{"formula": "AgCo2InTe6", "sg": "P1", "xc": "r²SCAN+rVV10", "remark": "the magnetic order is undecided", "total spin moment per formula unit [μB]": 2.0}
{"formula": "Sc2SiTe", "sg": "R-3m, no. 166", "xc": "GGA-PBEsol", "net moment [μB/formula unit]": 0.00}
{"formula": "Ir2CsAs2", "sg": "I4/mmm, no. 139", "xc": "r²SCAN", "net moment m per formula unit [μB]": 0.00}
{"formula": "CuNi4Sr", "sg": "P-6m2, no. 187", "xc": "r²SCAN", "net moment per formula unit [μB]": 1.77}
{"formula": "MoMgBaO5", "sg": "C2/m, no. 12", "xc": "r²SCAN", "magnetic moment [μB/formula unit]": 0.00}
{"formula": "SrB2O3F2", "sg": "P63cm, no. 185", "xc": "r²SCAN", "total magnetic moment [μB/formula unit]": 0.00}
{"formula": "RaFeO3", "sg": "P63mc", "xc": "r²SCAN+U", "total spin moment [μB per formula unit]": 0.00}
{"formula": "LuSeO3F", "sg": "P21/m, no. 11", "xc": "HSE", "net moment per formula unit [μB]": 0.00}
{"formula": "Al2AsO8P", "sg": "P3221, no. 154", "xc": "r²SCAN", "total spin moment [μB/formula unit]": 0.00}
{"formula": "IrCo3O6", "sg": "R3, no. 146", "xc": "r²SCAN", "total spin moment per formula unit [μB]": 0.00}
{"formula": "BaPd3Au2", "sg": "P6/mmm", "xc": "r²SCAN", "total spin moment per formula unit [μB]": 0.00}
{"formula": "Co3Sc2Si5", "sg": "C2/c, no. 15", "xc": "r²SCAN", "remark": "the magnetic order is undecided", "net magnetic moment [μB/formula unit]": 0.00}
{"formula": "TiNbRh2", "sg": "I4/mmm", "xc": "r²SCAN", "remark": "the magnetic order is undecided", "magnetic moment [μB/formula unit]": 0.00}
{"formula": "Pt2MnMg", "sg": "Cmmm, no. 65", "xc": "OFR2", "remark": "other calculations of this phase find no net moment", "magnetic moment [μB per formula unit]": 4.43}
{"formula": "AlMn3NbHf", "sg": "P63mc, no. 186", "xc": "r²SCAN", "net magnetic moment [μB/formula unit]": 0.00}
{"formula": "Sc3NiSi3", "sg": "C2/m", "xc": "r²SCAN", "total moment μ_tot [μB per formula unit]": 0.00}
{"formula": "MnGe3S2Se2", "sg": "Imm2", "xc": "GGA-PBEsol", "remark": "another spin order may be lower", "net moment [μB/formula unit]": 4.99}
{"formula": "Pb3BiPu4", "sg": "Pm-3m, no. 221", "xc": "PBEsol+SOC", "remark": "not the ground state", "net moment per formula unit [μB]": 18.87}
{"formula": "Ni6MnV", "sg": "P4/mmm, no. 123", "xc": "r²SCAN+rVV10", "net moment m per formula unit [μB]": 5.16}
{"formula": "RbTaWO6", "sg": "Imma", "xc": "r²SCAN", "net magnetic moment [μB per formula unit]": 0.00}
{"formula": "WVO5", "sg": "Pnma, no. 62", "xc": "r²SCAN", "remark": "the magnetic order is undecided", "magnetic moment per formula unit [μB]": 1.00}
{"formula": "MnPt6Ni5", "sg": "P4/mmm", "xc": "vdW-DF-cx", "remark": "another spin order may be lower", "net magnetic moment [μB/formula unit]": 9.32}
{"formula": "AlRhRu", "sg": "Pmmm, no. 47", "xc": "WC", "magnetic moment per formula unit [μB]": 0.42}
{"formula": "MnTa2Mg", "sg": "P4/nmm, no. 129", "xc": "r²SCAN", "remark": "the magnetic order is undecided", "net moment [μB/formula unit]": 0.02}
{"formula": "BiPbTl", "sg": "P-6m2, no. 187", "xc": "r²SCAN", "net magnetic moment [μB per formula unit]": 0.00}
{"formula": "Na4Mg4Pb3", "sg": "I4/mmm", "xc": "r²SCAN", "magnetic moment [μB per formula unit]": 0.00}
{"formula": "PtRh", "sg": "R-3m, no. 166", "xc": "r²SCAN", "net magnetic moment [μB/formula unit]": 0.00}
{"formula": "RuCuZn2", "sg": "Fm-3m", "xc": "r²SCAN", "magnetic moment per formula unit [μB]": 0.00}
{"formula": "Fe3SeO6", "sg": "R3, no. 146", "xc": "rSCAN", "remark": "another spin order may be lower", "magnetic moment [μB per formula unit]": 4.43}
{"formula": "AlTiO3", "sg": "R3m, no. 160", "xc": "LDA+U+SOC", "remark": "another spin order may be lower", "net magnetic moment [μB/formula unit]": 1.00}
{"formula": "CdAgI3", "sg": "Cc, no. 9", "xc": "GGA-PBEsol", "magnetic moment [μB/formula unit]": 0.00}
{"formula": "HgCu2SiSe3S", "sg": "Cm, no. 8", "xc": "r²SCAN+rVV10", "net moment m per formula unit [μB]": 0.00}